{"compound": "BeGe₄O₉", "space_group": "P2₁/m", "method": "r²SCAN", "magnetic moment [μB/formula unit]": 0.00}